Calculated properties

| Compound | Space group | experiment | Theory | Result |
|---|---|---|---|---|
| sodium perruthenate | I4<sub>1</sub>/a, tetragonal | - | r2SCAN+rVV10 | density 4.00 g/cm³; cohesive energy 4.39 eV/atom |
| aluminum arsenate | P3<sub>1</sub>21, trigonal | density = 3.32 g/cm³ (alarsite) | DFT (r2SCAN) | density 3.34 g/cm³; energy above competing phases -91 meV/atom; cohesive energy 5.15 eV/atom |
| SnNiSc | Pnma, orthorhombic | - | r2SCAN+rVV10 | density 6.92 g/cm³; cohesive energy 4.87 eV/atom; states at Fermi level 0.44 per eV per atom |
| TiP<sub>2</sub>S<sub>6</sub> | R3, rhombohedral | - | r2SCAN+rVV10 | density 2.53 g/cm³; energy above competing phases -30 meV/atom; cohesive energy 4.07 eV/atom |
| Fe<sub>4</sub>I<sub>2</sub>Cl<sub>13</sub> | P-1, triclinic | - | r2SCAN+rVV10 | density 3.22 g/cm³; energy above competing phases 30 meV/atom; cohesive energy 3.05 eV/atom; states at Fermi level 0.15 per eV per atom |
| double perovskite WCdBa<sub>2</sub>O<sub>6</sub> | Fm-3m, cubic | - | DFT (r2SCAN) | density 7.57 g/cm³; energy above competing phases -30 meV/atom; cohesive energy 5.66 eV/atom |
| bismuth magnesium titanate | R3, rhombohedral | - | DFT (r2SCAN) | density 7.72 g/cm³; energy above competing phases 14 meV/atom; cohesive energy 5.05 eV/atom |
| Ni<sub>3</sub>Cs<sub>2</sub>As<sub>3</sub> | P-6m2, hexagonal | - | r2SCAN+rVV10 | density 5.73 g/cm³; cohesive energy 3.60 eV/atom; states at Fermi level 0.65 per eV per atom |
| C15 Ni<sub>2</sub>Hf | Fd-3m, cubic | - | DFT (r2SCAN) | density 12.15 g/cm³; energy above competing phases 42 meV/atom; cohesive energy 5.68 eV/atom; states at Fermi level 0.57 per eV per atom |
| Co<sub>3</sub>H<sub>3</sub>Te<sub>2</sub>O<sub>12</sub> | P1, triclinic | - | r2SCAN+rVV10 | density 5.52 g/cm³; energy above competing phases 55 meV/atom; cohesive energy 4.20 eV/atom |
| CaTiN2 | P4/nmm | - | DFT (r2SCAN) | density 3.57 g/cm³ |
| Rb2(IO3)(NO3) | Pmn21 | - | r2SCAN+rVV10 | density 3.99 g/cm³; cohesive energy 3.57 eV/atom |